r²SCAN gives CaLa2TiO6 (calcium lanthanum titanium oxide) (No. 146) (remark: doubtful) a volume of the unit cell (hexagonal axes) of 407.9 Å³, a number of formula units Z of 3 and a volume per atom of 13.60 Å³.
LDA predicts that Co2CrS4 (cobalt chromium sulfide) (No. 111) (remark: doubtful) has a volume of the unit cell of 119.2 Å³ and a number of atoms in the cell of 7.
Stillinger-Weber (force field) predicts that Hg2Cd2S3Se (P3m1) has a volume of the unit cell of 205.3 Å³ and a number of atoms in the cell of 8.
r2SCAN+rVV10 predicts that In2Ge2ScGaTe6 (No. 5) has a volume of the unit cell (Z = 2) of 675.0 Å³ and a volume per atom of 28.13 Å³.
r2SCAN+rVV10 predicts that K2SrS2O8 (No. 166) has a volume of the unit cell (hexagonal axes) of 523.8 Å³, a number of formula units Z of 3 and a volume per atom of 13.43 Å³.
LDA gives Zr3NiIn2 (P-3m1) a volume of the unit cell of 115.7 Å³, a number of atoms in the cell of 6 and a volume per atom of 19.28 Å³.
MACE-MPA-0 (machine-learned potential) gives Lu4AlGa3O12 (lutetium aluminum gallium oxide) (No. 146) a volume of the unit cell (hexagonal axes) of 698.7 Å³ and a number of formula units Z of 3.
r²SCAN gives HfCo2Al5 intermetallic (No. 139) a volume of the unit cell (16 atoms) of 225.8 Å³.
PBEsol gives InAlP2 (P3m1) a volume of the unit cell of 91.23 Å³ and a number of formula units Z of 1.
PET-OMat-S (machine-learned potential) predicts that IrPtRh4Ni2Al8 (Imm2) has a volume of the unit cell of 429.4 Å³ and a number of formula units Z of 2.
r2SCAN+U gives CuCaP4O12 (No. 15) a volume of the unit cell (Z = 4) of 913.7 Å³.
r²SCAN gives Fe8NiRh (P1) a volume of the unit cell of 120.3 Å³ and a number of atoms in the cell of 10.